First-principles data

SrSnP (space group #129)
functional: r2SCAN + SOC
remark: The undoped crystal's own electrons and holes change the coefficient by 10 μV/K or more up to 10²¹ per cm³ at 300 K, up to 10²¹ at 600 K and up to 10²¹ at 900 K, and the second set's often at heavier doping and lower temperature too. Those values, of which some even have their sign reversed, hang on the overlap, and on giving electrons and holes the same relaxation time. r2SCAN can close a real gap. HSE06 gives these bands no gap
undoped a-axis Seebeck coefficient at 300 K: -3 μV K⁻¹
undoped a-axis Seebeck coefficient at 900 K: -12 μV K⁻¹
intrinsic Seebeck coefficient along the c axis at 300 K: 6 μV K⁻¹
intrinsic Seebeck coefficient along the c axis at 600 K: 12 μV K⁻¹
intrinsic Seebeck coefficient along the c axis at 900 K: 20 μV K⁻¹